Simulation summary

| Crystal | Space group | System | Method | Result |
|---|---|---|---|---|
| C1 Mo1 Ti1 Zr1 | P6$_{3}$mc, hexagonal | - | DFT (LDA) | density of states within about 0.2 eV of the Fermi level 1.135 states/eV per atom |
| La1 Rh1 Si3 | I4mm, tetragonal | on the lattice of LaRhGe3 | DFT-PBEsol | density of states within about 0.2 eV of the Fermi level 0.369 states/eV per atom; Drude plasma energy (mean over directions) 3.852 eV; Drude plasma energy (in the basal plane) 3.928 eV; Drude plasma energy (along c) 3.694 eV; resistivity times mean free path, ρλ (mean over directions) 18.65 10⁻¹⁶ Ω m²; resistivity times mean free path, ρλ (in the basal plane) 18.38 10⁻¹⁶ Ω m² |